Calculations on AgFeS2 (silver iron sulfide) [I-42d] with r²SCAN yield a bulk modulus B of 66 GPa.

Calculations on CdAlBiTe [Pmn21] with r2SCAN+rVV10 yield a mass per unit volume of 5.99 g/cc, an energy above the convex hull of competing phases of 10 meV atom⁻¹ and a cohesive energy per atom of 2.78 eV atom⁻¹.

Calculations on Ga5AlP4Sb2 [Pmm2] (ε_biax = -1.5% in the (001) plane) with HSE yield a calculated energy band gap of 1.0 eV.

With HSE06 + spin-orbit coupling, we obtain for cubic barium bismuthate [Fm-3m] an intrinsic carrier concentration ni at room temperature of 2.9e+17 per cm³, an intrinsic carrier concentration ni at T = 600 K of 8.3e+18 per cm³ and an intrinsic carrier concentration ni at T = 900 K of 3.1e+19 per cm³.

Calculations on antimony replacing selenium (SbSe) (next to 1 As and 1 Se) in As2Se5 (arsenic pentaselenide) [Fdd2] (1/20 substitution) with GGA-PBEsol yield a mean distance between the dopant and its 2 nearest neighbours of 2.617 Å and a volumetric strain based on volume per atom of -3.251 %.

With rVV10, we obtain for MgSbO2F [P21/m] a bulk modulus B of 61 GPa.

Calculations on MnAs2O6 [P-31m] (lattice parameters set to MnSb2O6 values) with N12 yield a maximum local spin moment of 4.497 μ_B.

With r2SCAN with HSE06 band edges, we obtain for LaRh2 on GaN(0001) (remark: this method failed its lab check) a φBn of 1.34 eV and a φBp of 1.82 eV.

Calculations on P4/mmm MnPt(001) on Pa-3 PtP2(100) with r2SCAN+rVV10 yield a shortest nearest-neighbor distance across the interface of 2.30 Å and a potential step due to the interface dipole of -1.05 eV.

With r²SCAN, we obtain for Fe3Ni2Cu3 [P2/m] a bulk modulus B of 177 GPa.

Calculations on HfSiS [P4/nmm] with GGA-PBEsol yield a C44 of 97.91 GPa, a Poisson's ratio (Voigt–Reuss–Hill average) of 0.221, a vL (polycrystal) of 5.916 km s⁻¹, a transverse wave speed cT in a polycrystalline solid of 3.538 km s⁻¹ and a Debye temperature from elastic wave velocities of 460.2 K.

With r2SCAN+rVV10, we obtain for K5InSe4 [P21/c] a bulk modulus B of 15 GPa.